Calculated properties

Within r²SCAN, tavorite-type LiMg(SO4)F is found to have a volume of the conventional unit cell (16 atoms) of 175.0 Å³.

Within SevenNet-l3i5 (machine-learned potential), Cs2AlF5 in P4/mmm is found to have a volume of the conventional unit cell (8 atoms) of 174.0 Å³.

Ta3W5 in P4/mmm, no. 123 was studied in PBEsol, where its volume of the conventional unit cell equals 130.5 Å³, its number of formula units Z equals 1 and its volume per atom equals 16.31 Å³.

ErAu2 in I4/mmm, no. 139 was studied in LAK, where its volume of the conventional unit cell equals 129.5 Å³ and its number of atoms in the cell equals 6.